monoclinic strontium uranium hafnium nitride Sr2UHfN4 (P2/m) by HSE06 => calculated band gap 0.00 eV
tetragonal Mg-Ag-Cu compound MgAg2Cu(100) surface (I4/mmm), 10.0 Å film by r²SCAN+D3(BJ) => surface energy 1.45 J/m2